DFT results

formula & symmetry & theory & remark & result \\
\hline
a-Ga$_{0.7}$Al$_{0.3}$O$_{1.5}$ on Ge & - & r2SCAN with hybrid band edges & a learned potential made the glass; this method failed its lab check & barrier height for electrons going from Ge to Ga$_{0.7}$Al$_{0.3}$O$_{1.5}$ 0.744 eV; barrier height for holes going from Ge to Ga$_{0.7}$Al$_{0.3}$O$_{1.5}$ 4.016 eV \\
chalcopyrite-type CuPN$_2$ & - & r2SCAN & - & modulus of elasticity in shear 108 GPa; Young's modulus E 279 GPa \\
ordered Mg$_{0.25}$Zn$_{0.75}$S & Pm & r2SCAN & - & electron polaron coupling constant α 0.627; polaron binding energy E$_{pol}$ (electron) 28 meV; effective mass of the electron polaron 0.24 m_e; dimensionless Fröhlich hole–phonon coupling constant 1.40; hole-polaron binding energy E$_b$ 63 meV; polaronic hole mass 1.5 m_e \\
Mn$_3$Fe$_4$Pd & P4mm & r2SCAN & - & maximum local magnetic moment 3.80 μB; volume magnetization μ$_{0M}$ 0.00 T; magnitude of the spin polarisation of the Fermi-level density of states 0.00 %; energy of the lowest non-ferromagnetic order relative to the ferromagnetic state -34 meV per magnetic atom \\